First-principles data

Q: What does DFT (r2SCAN) give for Pd₄AgAl in P4/mmm, #123?
A: The small-sphere absorption in water over the 400–700 nm range is 21 μm²/μm³ and the small-sphere absorption in water over the 700–1350 nm range is 5.7 μm²/μm³.

Task: estimate the r2SCAN+U+rVV10 result for Mn2PdO6 in P-31m (at 300 K).
Answer: lattice thermal conductivity κL in the a direction 150 W/(m·K), lattice thermal conductivity along the b axis 150 W/(m·K) and phonon thermal conductivity parallel to c 5.0 W/(m·K)

Task: estimate the RPA@r2SCAN result for K₂SnH₆ in Fm-3m, #225.
Answer: formation energy per atom -0.02 eV atom⁻¹

Task: estimate the DFT (r2SCAN) result for HfCo₂Si₂ in I4/mmm, #139.
Answer: frequency-pressure slope of the highest phonon mode 4.5 cm-1/GPa, −∂ln ν/∂ln V for the topmost phonon mode 1.75, minimum Grüneisen coefficient of vibrational modes with wavenumbers of at least 50 cm-1 1.19 and incompressibility 206 GPa

Task: estimate the r2SCAN+U result for ZnMnO₃ in Pnma, #62.
Answer: magnitude of e²qQ/h at the Mn site 20.2 MHz and highest Mn NQR frequency 5.40 MHz

Task: estimate the r2SCAN+rVV10 result for Lu(OH)₂Cl in P2₁/m, #11 (for T = 300 K).
Answer: κL 5.5 W/(m·K), monoisotopic lattice thermal conductivity 5.6 W/(m·K), κL at 100 nm grain size 3.9 W/(m·K), phonon thermal diffusivity 2.3 mm²/s and volumetric specific heat at constant volume 2.42 MJ/(m³ K)

Task: estimate the r2SCAN+rVV10 result for CuSnOF7 in C2/m.
Answer: maximum local magnetic moment 1.12 μ_B, μ0M 0.00 T, magnitude of the spin polarisation of the Fermi-level density of states 0.00 % and energy advantage of parallel spin alignment over the best alternative arrangement -16 meV per magnetic atom

Task: estimate the DFT (r2SCAN) result for La₃NiAl₃Si₂ in P-62m, #189.
Answer: G-modulus 36.9 GPa, elastic modulus 95.2 GPa, Poisson's ratio (μ) 0.29, mass density 5.19 g/cm^3, bulk modulus (K) 74.1 GPa and universal anisotropy 2.5

Q: What does r2SCAN+U+rVV10 give for MoBr₄ in Cmc2₁, #36?
A: The spin splitting between the valence band edges is 0.41 eV and the opposite-spin conduction band edge above the CBM is 1.99 eV.

Q: What does DFT (r2SCAN) give for Y₃Ag₄Si₄ in Immm, #71?
A: The B0 is 102 GPa.

Q: What does r2SCAN+D3 give for ErBiW₂O₉ in Pnma, #62?
A: The formation energy per atom is -2.54 eV atom⁻¹.

Q: What does DFT (r2SCAN) give for SrY₃Al₈ in P3m1, #156?
A: The optical reflectivity R at 450 nm is 55 %, the optical reflectivity R at 550 nm is 56 %, the optical reflectivity R at 633 nm is 57 % and the optical reflectivity R at 650 nm is 56 %.

Task: estimate the r2SCAN + SOC result for BaAl₂P₂ in P2₁/c, #14 (remark: The undoped crystal's own electrons and holes change the coefficient by 10 μV/K or more up to 10¹⁸ per cm³ at 900 K, and the second set's often at heavier doping and lower temperature too. Those values hang on the gap, and on giving electrons and holes the same relaxation time. r2SCAN usually makes a gap too narrow. HSE06 gives these bands a gap of 1.56 eV).
Answer: intrinsic conductivity normalised by the scattering time τ along the axis of highest σ at 600 K 6.2e-05 ×10¹⁸ per Ω m s, intrinsic conductivity normalised by the scattering time τ along the axis of highest σ at 900 K 0.0061 ×10¹⁸ per Ω m s, intrinsic conductivity per relaxation time σ/τ at 600 K along the second most conductive axis 4e-05 ×10¹⁸ per Ω m s, intrinsic conductivity per relaxation time σ/τ at 900 K along the second most conductive axis 0.0047 ×10¹⁸ per Ω m s, lowest principal conductivity over scattering time at 600 K without doping 3e-05 ×10¹⁸ per Ω m s and lowest principal conductivity over scattering time at 900 K without doping 0.0032 ×10¹⁸ per Ω m s

Q: What does HSE06 + SOC give for CB electrons in AuGe₂S₂ in C2/m, #12?
A: The S (300 K, doping 1e+18 cm⁻³) is 16 μV/K, the S (300 K, doping 1e+19 cm⁻³) is 16 μV/K, the S (300 K, doping 1e+20 cm⁻³) is 16 μV/K and the S (300 K, doping 1e+21 cm⁻³) is 8 μV/K.

Task: estimate the hybrid DFT (HSE06) result for the BaGaSbO₅(10-2) surface in C2/c, #15 (2 O termination above BaGaSbO, from the bulk band edges).
Answer: conduction band minimum below the vacuum level 3.16 eV

Q: What does r2SCAN+rVV10 give for Sr₄BiSbO in Cmcm, #63?
A: The effective mass of electrons along the crystallographic a axis is 0.19 m_0, the electron effective mass me* along the c direction is 0.19 m_0 and the b-axis electron effective mass is 0.90 m_0.

Task: estimate the r2SCAN+rVV10 result for C₃H₅BrN₂O in P2₁/c, #14.
Answer: mean atoms-in-molecules (AIM) charge on C 0.64 e, mean atoms-in-molecules (AIM) charge on H 0.33 e, mean atoms-in-molecules (AIM) charge on O -0.72 e, mean atoms-in-molecules (AIM) charge on N -1.06 e and mean atoms-in-molecules (AIM) charge on Br -0.73 e

Task: estimate the DFT (r2SCAN) result for Ti4IrPd3 in P4/mmm.
Answer: closest Ti–Ir contact distance 2.68 Å and closest Ti–Pd contact distance 2.77 Å

Task: estimate the DFT (r2SCAN) result for CdMgO2 in I-42d.
Answer: V/N 13.9 Å3/atom

Task: estimate the DFT (r2SCAN) result for BaRuGa2Al in P4/mmm.
Answer: density of states at the Fermi energy 0.51 per eV per atom

Task: estimate the hybrid DFT (HSE06) result for Rb₂TlTiI₆ in P-1, #2.
Answer: largest sphere-integrated Ti moment magnitude 0.93 μ_B

Task: estimate the PBEsol + SOC result for Sc4Sn2CN in P-3m1.
Answer: phonon cutoff energy 74 meV

Task: estimate the DFT (r2SCAN) result for TbHg₃ in P6₃/mmc, #194.
Answer: Re εr at 633 nm wavelength -13 and dielectric loss factor ε″ at 633 nm wavelength 14

Task: estimate the DFT (r2SCAN) result for YMnCoC₂ in I-4m2, #119.
Answer: average Bader volume of Y 14.4 Å^3, average Bader volume of Mn 9.1 Å^3, average Bader volume of Co 9.8 Å^3 and average Bader volume of C 12.0 Å^3

Task: estimate the DFT (r2SCAN) result for Co5Pt in Amm2.
Answer: mass density 11.7 g/cm^3

Task: estimate the HSE06 + SOC result for ZnGa4As4S in R3m.
Answer: undoped conductivity σ divided by scattering time τ at 900 K 0.00087 ×10¹⁸ per Ω m s

Q: What does DFT (r2SCAN) give for CaZn₅Ga₇ in Imm2, #44?
A: The unscreened intraband plasma energy is 6.58 eV, the lowest principal unscreened plasma frequency is 6.18 eV, the lowest plasmon energy ħω_pl is 13.21 eV, the negative of the ratio of the real to the imaginary part of the permittivity at 633 nm is 1.2, the solar absorptivity of the opaque material is 16 % and the T_lum (film thickness 10 nm) is 10 %.

Task: estimate the DFT (r2SCAN) result for HfTaNi4 in Imma.
Answer: Hf 5d PDOS per atom integrated over occupied states 3.2, DOS-weighted average of E − EF over occupied Hf 5d states -2.64 eV, Ta 5d PDOS per atom integrated over occupied states 4.1, DOS-weighted average of E − EF over occupied Ta 5d states -2.90 eV, Ni 3d PDOS per atom integrated over occupied states 8.8 and DOS-weighted average of E − EF over occupied Ni 3d states -1.86 eV

Task: estimate the DFT (r2SCAN) result for MgZrGe in Pnma, #62.
Answer: Zr 4d PDOS per atom integrated over occupied states 3.3, DOS-weighted average of E − EF over occupied Zr 4d states -1.95 eV, Ge 4s PDOS per atom integrated over occupied states 1.5, DOS-weighted average of E − EF over occupied Ge 4s states -9.36 eV, Ge 4p PDOS per atom integrated over occupied states 3.6 and DOS-weighted average of E − EF over occupied Ge 4p states -3.15 eV

Task: estimate the DFT (r2SCAN) result for Na₂U₂HfS₆ in C2/m, #12.
Answer: magnitude of e²qQ/h at the Hf site 520 MHz and highest Hf NQR frequency 111 MHz

Task: estimate the DFT (r2SCAN) result for BaIn2Sn8 in C2/m.
Answer: optical reflectivity R at 450 nm 71 %, optical reflectivity R at 550 nm 72 %, optical reflectivity R at 633 nm 72 % and optical reflectivity R at 650 nm 72 %

Task: estimate the r2SCAN+rVV10 result for Sc₃Te₃Se in I4₁32, #214.
Answer: density of states at the Fermi energy 0.47 per eV per atom